Sc5Nb2O12 [C2/m, monoclinic] (-1% biaxial strain in the (100) plane) was studied in PBEsol, where its average volume per atom equals 11.3 A^3/atom. Within r²SCAN+rVV10, Pt2CrSe6 [C2/m, monoclinic] is found to have a DOS at EF with SOC of 0.36 per eV per atom. Within r2SCAN, SnB4S7 [Pmn21, orthorhombic] is found to have a ΔE_hull of 16 meV/atom, an E_coh per atom of 4.54 eV per atom, a ρ of 3.28 g/cm^3 and a formation enthalpy with spin-orbit coupling of -0.479 eV per atom. Sc3Ni2In3 [P-62m, hexagonal] was studied in r2SCAN, where its free-carrier plasma frequency equals 3.97 eV, its square root of the mean-square Fermi velocity equals 4.57 ×10⁵ m/s, its electrical resistivity times electron MFP equals 15.4 ×10⁻¹⁶ Ω m², its lowest Drude plasma frequency equals 2.89 eV, its largest principal value of ωp equals 5.52 eV and its product of resistivity and electron mean free path along the most favourable axis equals 8.02 ×10⁻¹⁶ Ω m². Within r2SCAN, TaAl3 [I4/mmm, tetragonal] is found to have a ρ × λ (worst axis) of 25.6 ×10⁻¹⁶ Ω m². Within r²SCAN with spin–orbit coupling, conduction-band electrons in CsAg3Se2 [C2/m, monoclinic] (remark: The undoped crystal's own electrons and holes change the coefficient by 10 μV/K or more up to 10¹⁸ per cm³ at 600 K and up to 10¹⁹ at 900 K, and the second set's often at heavier doping and lower temperature too. Those values hang on the gap, and on giving electrons and holes the same relaxation time. r2SCAN usually makes a gap too narrow. HSE06 gives these bands a gap of 0.94 eV) is found to have a Seebeck coefficient S at T = 600 K and doping concentration 1e+18 cm⁻³ of -356 μV/K and a Seebeck coefficient S at T = 600 K and doping concentration 1e+19 cm⁻³ of -202 μV/K. MgSc3GeN5 [R3m, rhombohedral] was studied in r2SCAN, where its net magnetization equals 0.00 Bohr magnetons per atom. CsKGeSe2S [C2/m, monoclinic] was studied in r²SCAN+rVV10, where its average Bader volume of Cs equals 39.0 Å^3, its average Bader volume of K equals 22.8 Å^3, its average Bader volume of Ge equals 14.9 Å^3, its average Bader volume of Se equals 43.0 Å^3 and its average Bader volume of S equals 34.0 Å^3. BeV4O9 [P4/n] was studied in r²SCAN+U, where its net magnetization equals 0.00 Bohr magnetons per atom. The (010) face of thortveitite-type Sc2Si2O7 (terminated by Sc over 2 O) was studied in r2SCAN, where its γ_surf equals 1.50 J/m². Within r2SCAN, Cu2RhIn [P4/mmm] is found to have a shortest Cu–Cu bond length of 2.68 angstrom and a Rh–In nearest-neighbor distance of 2.68 angstrom. Within r2SCAN, Nb2O5 [P1, triclinic] is found to have a bulk/shear modulus ratio of 2.39, a longitudinal elastic wave velocity (vl) of 7.42 km s⁻¹, a speed of sound (transverse waves) of 3.85 km s⁻¹, a mean sound speed of 4.31 km s⁻¹, a T_Debye of 530 K and a glass limit of κ_lat of 1.4 W/m-K. Within LDA, Ba2ZnCu [P4/mmm, tetragonal] (remark: doubtful) is found to have a mean magnitude of the group velocity on the Fermi surface of 3.770 10⁵ m/s. Tl2H2Se [C2/m] was studied in r²SCAN+rVV10, where its electric field gradient Vzz at Tl equals -10.6 ×10²¹ V/m², its EFG asymmetry parameter η at the Tl site equals 0.04, its electric field gradient Vzz at H equals 3.22 ×10²¹ V/m², its EFG asymmetry parameter η at the H site equals 0.00, its magnitude of e²qQ/h at the H site equals 0.222 MHz and its H NQR frequency ν_NQR (highest line) equals 0.167 MHz. Hf2TiPt9 [P4/mmm, tetragonal] was studied in r2SCAN, where its EFG asymmetry parameter η at the Hf site equals 0.00, its electric field gradient Vzz at Ti equals 0.25 ×10²¹ V/m² and its EFG asymmetry parameter η at the Ti site equals 0.00. Within r2SCAN, the Mössbauer hyperfine parameters of 119Sn in NiSn3F9 [Cc, monoclinic] is found to have a site-averaged isomer shift δIS (CaSnO3 or SnO2 reference) of 3.09 mm/s. Within r²SCAN+rVV10, Ga2TeS4 [I4/m, tetragonal] (at 300 K) is found to have a frequency at which the normalised accumulated lattice thermal conductivity reaches 50% of 48 cm^-1 and a frequency at which the normalised accumulated lattice thermal conductivity reaches 90% of 117 cm^-1. Within r2SCAN, Y2NCl3 [Pbcn, orthorhombic] is found to have a bulk/shear modulus ratio of 2.19, a longitudinal elastic wave velocity (vl) of 5.25 km s⁻¹, a speed of sound (transverse waves) of 2.80 km s⁻¹, a mean sound speed of 3.13 km s⁻¹, a T_Debye of 333 K and a glass limit of κ_lat of 0.77 W/m-K. Ca9Sn3N2 [P-3m1] (at 300 K) was studied in r2SCAN, where its median mean free path of heat carriers equals 38 nm, its median speed of heat-carrying phonons equals 2.6 km s⁻¹ and its median relaxation time of heat-carrying phonons equals 13 ps. Within r2SCAN, K3In(IO3)6 [P-1, triclinic] is found to have an electron effective mass at 20° from the c axis of 0.86 m_e, a me* at 6° from a of 1.6 m_e and an effective mass of electrons (13° from the normal to the a–c plane) of 3.0 m_e. CrNi6As [P4/mmm, tetragonal] was studied in r2SCAN, where its largest on-site spin moment equals 2.923 Bohr magnetons. Pt2AgGa [I4/mmm, tetragonal] was studied in HSE03+SOC, where its average volume per atom equals 15.4 A^3/atom. Within r2SCAN, the (101) face of D022 TiAl3 [I4/mmm, tetragonal] (terminated by half a layer of Al over Al and Ti) is found to have an outward relaxation of surface Al atoms relative to the slab center of -0.13 angstrom. Within r2SCAN, Bi6TcO12 [P-1, triclinic] is found to have a ΔHf of -1.33 eV per atom.